Simulation summary

Q: What does spin-polarised G0W0 from r2SCAN (with r2SCAN+U's spin-orbit coupling added) give for dilithium cuprate (Immm) (start: r²SCAN)?
A: The band gap by G0W0 from r2SCAN with spin-orbit coupling is 3.13 eV, the splitting of the conduction edge between the spins by G0W0 from r2SCAN with spin-orbit coupling is 0.00 eV and the margin from the conduction edge up to the lowest empty d level by G0W0 from r2SCAN with spin-orbit coupling is 0.00 eV.

Task: estimate the r2SCAN+U result for Ba2FeAs2O6 (C2/m).
Answer: field gradient Vzz (As) -25.0 ×10²¹ V/m², field gradient's asymmetry (As) 0.12, quadrupole coupling size (As) 188 MHz and highest NQR line (As) 94.3 MHz